| Crystal | Symmetry | System | Method | Remark | Result |
|---|---|---|---|---|---|
| 2H-aluminum nitride | - | point defect Coᵢ | DD-RSH-CAM | further charges may be stable | full width at half maximum of the emission band at 300 K for electron capture at charge +2 0.65 eV |
| CdGa₄As₄S | R3m, #160 | point defect Fe_Ga, Wyckoff site 3a, x = 0, y = 0, z = 0.6 | r2SCAN with HSE06 band edges | - | full width at half maximum of the emission band at 300 K for electron capture at charge 0 0.22 eV |
| orthorhombic calcium titanate | - | point defect N_O, Wyckoff position 8d at (0.21, 0.54, 0.71) | r2SCAN with HSE06 band edges | further charges may be stable; By its imaginary polar vibration the perfect crystal would distort at 0 K, and these numbers are for the undistorted form | full width at half maximum of the emission band at 300 K for electron capture at charge 0 0.68 eV |
| Al₁₁O₁₅N | P1, #1 | point defect v_O, Wyckoff site 1a, x = 0.5, y = 1.0, z = 0.25 | r2SCAN with HSE06 band edges | further charges may be stable | emission FWHM at 300 K for hole capture in charge state 0 0.83 eV |
| barium pentatitanate | P2₁/c, #14 | point defect C_O, Wyckoff 4e, x = 0.21, y = 0.57, z = 0.67 | r2SCAN with HSE06 band edges | further charges may be stable | emission FWHM at 300 K for hole capture in charge state -2 0.60 eV |
| Lu₅GaS₉ | P1̄, #2 | point defect Ga_S, crystallographic site 2i, (x, y, z) = (0.35, 0.68, 0.28) | r2SCAN with HSE06 band edges | - | full width at half maximum of the emission band at 300 K for electron capture at charge +2 0.41 eV |
| RbSmO2 | R-3m | Rb on Sm's site | r2SCAN with HSE06 band edges | further charges may be stable | full width at half maximum of the emission band at 300 K for electron capture at charge -1 0.57 eV |
| Lu₂WO₆ | P2/c, #13 | point defect Cl_O, 4g site at (0.35, 0.03, 0.07) | r2SCAN with HSE06 band edges | further charges may be stable | emission FWHM at 300 K for hole capture in charge state 0 0.64 eV |